Computed values

At the HSE06+SOC level, RbSb2Se4 (P-1, no. 2) shows an undoped electrical conductivity over relaxation time at 900 K of 0.00057 ×10¹⁸ per Ω m s.